[DFT (r2SCAN)] tetragonal MgIrTaO6 [P4_2nm]: magnesium phonon band centre = 320 1/cm, iridium phonon band centre = 203 1/cm, tantalum phonon band centre = 151 1/cm, oxygen phonon band centre = 465 1/cm
[r²SCAN+rVV10 shifted to the HSE06 gap] NaCaRuCl6 [P-31c]: RI (long-wavelength limit) = 1.86, ion-clamped dielectric constant = 3.45, refractive index n (λ = 589 nm) = 1.97, birefringence in the long-wavelength limit = 0.009, birefringence at 589 nm = 0.035, photon energy hν at the 1 per micron onset of direct absorption = 2.21 eV
[r²SCAN with spin–orbit coupling] PrPdP [P63/mmc] (remark: The undoped crystal's own electrons and holes change the coefficient by 10 μV/K or more up to 10²¹ per cm³ at 300 K, up to 10²¹ at 600 K and up to 10²¹ at 900 K, and the second set's often at heavier doping and lower temperature too. Those values, of which some even have their sign reversed, hang on the overlap, and on giving electrons and holes the same relaxation time. r2SCAN can close a real gap. In the DFT code and without spin-orbit coupling, HSE06 gives these bands no gap): intrinsic carrier conc. (T = 300 K) = 1.4e+21 per cm³, intrinsic carrier conc. (T = 600 K) = 1.4e+21 per cm³, intrinsic carrier conc. (T = 900 K) = 1.6e+21 per cm³
[DFT (r2SCAN)] orthorhombic SrAg2Zn10 [Fmmm]: CIELAB lightness L* = 89, a* value = 1, colour coordinate b* = 2, C* value in CIELAB color space = 2
[DFT (PBEsol)] cubic Cs2PbPdCl6 [Fm-3m], copper replacing palladium, 1 in every 4 substituted: maximum site-projected spin moment = 0.109 μ_B
[r²SCAN with spin–orbit coupling] monoclinic Cu2ZrSe2S [C2/m], electrons (remark: The undoped crystal's own electrons and holes change the coefficient by 10 μV/K or more up to 10¹⁸ per cm³ at 600 K and up to 10¹⁹ at 900 K, and the second set's often at heavier doping and lower temperature too. Those values hang on the gap, and on giving electrons and holes the same relaxation time. r2SCAN usually makes a gap too narrow): Seebeck coefficient at 300 K and a carrier concentration of 1e+18 cm⁻³ = -517 μV K⁻¹, Seebeck coefficient at 300 K and a carrier concentration of 1e+19 cm⁻³ = -321 μV K⁻¹, Seebeck coefficient at 300 K and a carrier concentration of 1e+20 cm⁻³ = -146 μV K⁻¹, Seebeck coefficient at 300 K and a carrier concentration of 1e+21 cm⁻³ = -21 μV K⁻¹
[DFT (r2SCAN)] Sr3CaCu2O6 [Cm]: electron effective mass along the b axis = 0.78 m_0, conduction-band effective mass at 2° from the a axis = 5.5 m_0
[r²SCAN+D3(BJ)] monoclinic Au2AsPO8 [C2] (remark: without LO-TO splitting): top zone-centre optical mode = 1037 1/cm
[DFT (r2SCAN)] InTaO4 [Pnc2], at 600 K: single-grain lattice thermal conductivity κl (a axis, 100 nm grain) = 4.4 W/m-K, single-grain lattice thermal conductivity κl (b axis, 100 nm grain) = 3.9 W/m-K, lattice thermal conductivity along the c axis within a single 100 nm grain = 3.3 W/m-K
[DFT (r2SCAN)] orthorhombic V5Ru6Ir [Immm]: elastic stiffness constant C11 = 413 GPa, elastic stiffness constant C12 = 235 GPa, elastic stiffness constant C13 = 202 GPa, elastic stiffness constant C22 = 378 GPa, elastic stiffness constant C23 = 227 GPa, elastic stiffness constant C33 = 406 GPa
[DFT (PBEsol)] rhombohedral Au6AgSn8 (0001) [R-3], 12.5 Å slab: average DOS within approximately ±0.2 eV of the Fermi level = 0.430 states/eV per atom
[HSE06+BSE] GaSF [P3m1], sheet, 1 layer: Eb (lowest direct exciton) = 1.305 eV, first bright exciton energy EX = 3.480 eV
[r²SCAN with spin–orbit coupling] orthorhombic KSc2F7 [Cmmm], electrons: Seebeck coefficient at 900 K and a carrier concentration of 1e+18 cm⁻³ = -800 μV K⁻¹, Seebeck coefficient at 900 K and a carrier concentration of 1e+19 cm⁻³ = -601 μV K⁻¹, Seebeck coefficient at 900 K and a carrier concentration of 1e+20 cm⁻³ = -404 μV K⁻¹, Seebeck coefficient at 900 K and a carrier concentration of 1e+21 cm⁻³ = -216 μV K⁻¹
[HSE12] TiAu4 [I4/m], +3% uniaxial strain along [110], other dimensions held: average DOS within approximately ±0.2 eV of the Fermi level = 0.248 states/eV per atom, elastic strain energy = 8.776 meV atom⁻¹, uniaxial stress σ (positive in tension) = 5.324 GPa
[DFT (r2SCAN)] PdCu2Ga2 [C2/m]: imaginary part of the interband dielectric function at 3 eV = 12, imaginary part of the interband dielectric function at 5 eV = 8.3
[r²SCAN+rVV10] monoclinic IrS4 [P2_1/c]: bare intraband plasma frequency ħω_p = 2.61 eV, unscreened plasma energy (minimum over polarisation directions) = 1.35 eV, solar absorptance at zero transmittance = 66 %, VLT (10 nm film) = 49 %, mean imaginary dielectric constant ε₂ due to interband transitions at wavelengths of 800 to 2500 nm = 10